DFT results

- Ti₆In₂O (C2/m), (001) surface plane, top layer a half-occupied layer of O, then Ti₃In: DFT-r2SCAN outward relaxation of surface O atoms relative to the slab center -0.32 Å
- Hf₂MoSi₂ (P4/mbm): DFT-r2SCAN (remark: metallic, and in good metals electrons carry most of the heat) B/G 1.54, longitudinal sound velocity 5.78 km/s, v_t 3.41 km/s, mean sound velocity v_m 3.78 km/s, Debye temperature T_D 441 K, glass limit of κ_lat 1.1 W/(m K)
- Au₄InGaSn₂ (Imma): DFT-r2SCAN mean atomic volume 22.0 Å³ per atom
- La₂PdPtO₆ (C2/m): DFT-r2SCAN K_0 156 GPa
- Ba3W2O9 (R-3c), interstitial O: DFT-HSE06 double donor level (+2/+1) above E_v 0.56 eV, double donor level (+2/+1) below E_c 4.45 eV, donor level (+1/0) above E_v 1.29 eV, donor ionization energy (+1/0) 3.72 eV, transition level (0/−2) above E_v 3.14 eV, transition level (0/−2) below E_c 1.87 eV
- Rb₄Br₃F (P2/c): r²SCAN+rVV10 4p-projected electron count per Rb site in the occupied bands 6.0, DOS-weighted average of E − E_VBM over occupied Rb 4p states -8.91 eV, 4p-projected electron count per Br site in the occupied bands 5.8, DOS-weighted average of E − E_VBM over occupied Br 4p states -0.56 eV, 2p-projected electron count per F site in the occupied bands 5.8, DOS-weighted average of E − E_VBM over occupied F 2p states -1.33 eV
- Li₇I₈ (C2): r²SCAN+D4 (remark: without LO-TO splitting) highest-frequency Γ mode without LO–TO splitting 334 1/cm
- Mg₆La₄AgAu (Fmm2): DFT-PBEsol E_f -0.21 eV/atom